| Crystal | Space group | Theory | Absorption of a small sphere in water (400 to 700 nm) [μm²/μm³] | Absorption of a small sphere in water (700 to 1350 nm) [μm²/μm³] |
|---|---|---|---|---|
| LuMg3Rh4 | R-3m | DFT-r2SCAN | 23 | 6.1 |
| MgZn2-type SmRu2 | - | DFT-r2SCAN | 10 | 3.1 |
| CoPtCuGa | F-43m | DFT-r2SCAN | 24 | 3.9 |
| Li2LaTa2O7 | I4/mmm | DFT-r2SCAN | 5.2 | 23 |
| In6SnBi | P4/mmm | DFT-r2SCAN | 5.6 | 1.6 |
| TaPd8Al2 | C2/m | DFT-r2SCAN | 12 | 5.0 |
| Ca3Hg2In | P4/mmm | DFT-r2SCAN | 33 | 5.0 |
| ScMgCo4B4 | P4/mmm | DFT-r2SCAN | 15 | 5.2 |